When neutral antisite P on the Al sublattice (next to 1 P and 3 Sb) in ordered AlP0.4As0.2Sb0.4 (Cm) (30-atom cell, from the pure elements) is calculated with PET-OMat-S (machine-learned potential), the formation energy is 1.66 eV.
We ran r²SCAN+SOC on a neutral N vacancy in LaZrN2 (R-3m) (28-atom cell, from the pure elements) (remark: doubtful: it includes the strain energy of another functional's geometry) and found that its formation energy is 3.73 eV.
We ran DFT (r2SCAN) on a neutral Ir-site vacancy in Ir2Y3Ge3 (Cmcm) (Ir-rich) and found that its formation energy is 1.93 eV.
When a neutral Sr-site vacancy in CuMg3Sr (P21/m) (60-atom cell, from the pure elements) is calculated with DFT (PBEsol), the formation energy is 1.92 eV.
When a neutral Pd vacancy (site 3 of 5) in ZrPd14Au (P4/mmm) (32-atom cell, from the pure elements) is calculated with r²SCAN+rVV10, the formation energy is 1.71 eV.
When a neutral N interstitial in AgAl2Te4 (P-42m) (28-atom cell, from the pure elements) is calculated with WC (remark: doubtful: it includes the strain energy of another functional's geometry), the formation energy is 0.55 eV.
When a neutral In vacancy (site 4 of 4) in In4GaAs3Sb2 (Cm) (30-atom cell, from the pure elements) is calculated with DFT (PBEsol) (remark: doubtful), the formation energy is 2.65 eV.
We ran hybrid DFT (HSE06) on a neutral Ti-on-V antisite in Hf2TiV2S10 (P-3m1) (45-atom cell, from the pure elements) (remark: doubtful: it includes the strain energy of another functional's geometry) and found that its formation energy is -1.35 eV.
When a neutral W-site vacancy (next to 1 S and 5 Se) in W3TaS3Se5 (Pm) (24-atom cell, from the pure elements) is calculated with DFT (LDA) (remark: doubtful: it includes the strain energy of another functional's geometry), the formation energy is 4.59 eV.
We ran DFT (r2SCAN) on a neutral P vacancy in Ga7AlP8 (F-43m) (site 16e at 0.88 0.88 0.88, P-rich) and found that its formation energy is 4.12 eV.
We ran DFT (LDA) on neutral antisite Na on the Li sublattice in ordered Na0.5Li0.5BaH3 (P4/mmm) (40-atom cell, from the pure elements) (remark: doubtful: it includes the strain energy of another functional's geometry) and found that its formation energy is 0.75 eV.
We ran DFT (r2SCAN) on a neutral Mg vacancy (site 2 of 5) in Mg13Co (C2/m) (28-atom cell, Mg-rich) and found that its formation energy is 1.00 eV.